First-principles data

According to DFT (PBEsol), Cd2Ge2PAs3 (space group C2) has an energy of formation of -0.1 eV per atom.